r2SCAN+rVV10 shifted to the HSE06 gap run on SiNCl (Pca21, no. 29) finished: optical absorption edge at 1 μm⁻¹ (direct transitions only) = 7.31 eV, computed blueshift of the absorption onset from the bandgap = 0.34 eV, optical absorption edge at 10 μm⁻¹ (direct transitions only) = 7.54 eV, absorption coefficient at 589 nm from direct transitions = 0.00 per μm, η_max of an ideal 0.5 μm thick solar cell (direct transitions only) = 0.0 %
r2SCAN+rVV10 run on Pd3SnTe (Pmmn, no. 59) finished: ρλ along the worst axis = 58.1 ×10⁻¹⁶ Ω m²
r2SCAN run on Ta4Nb5Rh2 (C2/m, no. 12) finished: ρλ along the worst axis = 19.5 ×10⁻¹⁶ Ω m²
r2SCAN+rVV10 shifted to the HSE06 gap run on C22H28CuN2O10 (P-1, no. 2) finished: optical absorption edge at 1 μm⁻¹ (direct transitions only) = 4.68 eV, computed blueshift of the absorption onset from the bandgap = 0.73 eV, optical absorption edge at 10 μm⁻¹ (direct transitions only) = 5.30 eV, absorption coefficient at 589 nm from direct transitions = 0.00 per μm, η_max of an ideal 0.5 μm thick solar cell (direct transitions only) = 0.0 %
PET-OMAD-S (machine-learned potential) run on NbV2Zn3 (C2/m, no. 12) finished: lowest ω_opt(Γ) (< 0 if imaginary) = 145.3 1/cm
HSE06 run on La3Ru2Ge3 (C2/m), -1% biaxial strain in the (010) plane finished: computed energy band gap = 0.00 eV
r2SCAN run on Cu4MnS5 (I-4, no. 82) finished: net magnetic moment μ = 0.00 μ_B/atom
r2SCAN run on SrNi2Rh3 (P6/mmm, no. 191) finished: Ni 3d electron count per atom (filled states) = 8.8, barycentre of the filled part of the Ni 3d band referenced to the Fermi energy = -1.66 eV, Rh 4d electron count per atom (filled states) = 8.4, barycentre of the filled part of the Rh 4d band referenced to the Fermi energy = -2.41 eV
optPBE-vdW run on PtNiGa (110) surface (C2/m, no. 12), t_film = 10.2 Å finished: electron work function = 5.05 eV
r2SCAN+rVV10 run on K3SiSe3 (C2/m, no. 12) finished: dNN(Si–Se) = 2.28 Å, dNN(K–Se) = 3.24 Å
r2SCAN run on KYC8O8 (P4/mcc) finished: energy above the convex hull = 336 meV atom⁻¹, cohesive energy Ec = 6.10 eV/atom, crystallographic density Dx = 2.63 g/cm^3
r2SCAN with HSE06 band edges run on BaMg3TiN4 (Cm, no. 8), Li substitutional on Mg (Li_Mg), 2a (0.18, 0, 0.56), allowed μi giving the lowest defect ΔHf finished: formation energy E_f of the defect with charge 0 for a Fermi level at the top of the valence band = 1.69 eV, formation energy E_f of the defect with charge -1 for a Fermi level at the top of the valence band = 2.42 eV